Ti₂Co₄Al₃ (space group P3̄m1) by r²SCAN -> energy above hull 76 meV/atom, cohesive energy 4.84 eV/atom, states at Fermi level 0.46 per eV per atom, unenhanced Sommerfeld coefficient 9.81 mJ/(mol K²), density 5.95 g/cm³
Sr3FeSb2O9 (space group C2/m) by r2SCAN+U -> energy above hull 57 meV/atom, states at Fermi level 0.06 per eV per atom, unenhanced Sommerfeld coefficient 2.0 mJ/(mol K²), density 6.01 g/cm³, formation energy with spin-orbit coupling -2.384 eV/atom
AgSeF₆ (space group P312) by r²SCAN -> energy above hull 86 meV/atom, cohesive energy 2.87 eV/atom, states at Fermi level 0.27 per eV per atom, unenhanced Sommerfeld coefficient 5.04 mJ/(mol K²), density 4.22 g/cm³
Ni₄Cu₂Al (space group P2₁/m) by r²SCAN -> energy above hull 75 meV/atom, cohesive energy 4.45 eV/atom, states at Fermi level 0.73 per eV per atom, unenhanced Sommerfeld coefficient 12.11 mJ/(mol K²), density 8.36 g/cm³
Ca3Ir2Cu2Si4 (space group Immm) by r²SCAN -> energy above hull 0.0 meV/atom, cohesive energy 4.99 eV/atom, states at Fermi level 0.30 per eV per atom, unenhanced Sommerfeld coefficient 7.8 mJ/(mol K²), density 6.16 g/cm³, formation energy with spin-orbit coupling -0.712 eV/atom
LiNd₄Ge₄ (space group Pnma) by r²SCAN -> energy above hull 0.0 meV/atom, states at Fermi level 0.41 per eV per atom, unenhanced Sommerfeld coefficient 8.73 mJ/(mol K²), density 6.42 g/cm³
Mg₂Rh₂As (space group P4/mbm) by r²SCAN -> energy above hull 109 meV/atom, cohesive energy 3.97 eV/atom, states at Fermi level 0.45 per eV per atom, unenhanced Sommerfeld coefficient 5.25 mJ/(mol K²), density 6.60 g/cm³
Ca₃Mg₂Ag (space group P4/mmm) by r²SCAN -> energy above hull 45 meV/atom, cohesive energy 2.23 eV/atom, states at Fermi level 0.80 per eV per atom, unenhanced Sommerfeld coefficient 11.28 mJ/(mol K²), density 2.63 g/cm³
RbOs₂O₈ (space group P1̄) by r2SCAN+rVV10 -> energy above hull 4 meV/atom, cohesive energy 4.94 eV/atom, states at Fermi level 0.37 per eV per atom, unenhanced Sommerfeld coefficient 9.5 mJ/(mol K²), density 5.53 g/cm³, formation energy with spin-orbit coupling -1.228 eV/atom
CeAu2Al2 (space group P4/nmm) by r²SCAN -> energy above hull 0.0 meV/atom, cohesive energy 4.39 eV/atom, states at Fermi level 0.55 per eV per atom, unenhanced Sommerfeld coefficient 6.45 mJ/(mol K²), density 9.57 g/cm³, formation energy with spin-orbit coupling -0.822 eV/atom
Y₃Rh₅Ga₂ (space group P4/mbm) by r²SCAN -> energy above hull 31 meV/atom, cohesive energy 5.39 eV/atom, states at Fermi level 0.46 per eV per atom, unenhanced Sommerfeld coefficient 10.8 mJ/(mol K²), density 8.58 g/cm³
Mn₄Pd₅Ag (space group Pmmm) by r²SCAN -> energy above hull 5 meV/atom, cohesive energy 4.09 eV/atom, states at Fermi level 0.16 per eV per atom, unenhanced Sommerfeld coefficient 3.8 mJ/(mol K²), density 9.51 g/cm³